Simulation summary

Compound	Symmetry	Functional	CIE 1976 lightness	a* value	Colour coordinate b*	Metric chroma C*ab
La2Pd4Pt2Si	#139	r2SCAN	75	3	2	4
Rb3S6Y2Zr	#12	r2SCAN+rVV10	47	0.00	-6	6
As4Pd5Sr2	#69	r2SCAN	74	-3	8	8
TaPd3Au4	C2/m	r2SCAN	83	-3	0.00	3
LaPtSiZn2	#44	r2SCAN	75	3	5	6
CuHf3Pd2	#123	r2SCAN	81	0.00	23	23
InMg2Zn2	#65	r2SCAN	92	-1	-2	2
Fe3GeSc2	#194	r2SCAN	79	1	1	1
Hf2Sb3Sc3	#193	r2SCAN	71	0.00	2	2
Ti4Nb3Pt2	P-3m1	r2SCAN	86	-1	3	3
GaMg5Zn4	#123	r2SCAN	91	10	2	10
AuAs3Te4	I4/mmm	r2SCAN+rVV10	95	0.00	0.00	0.00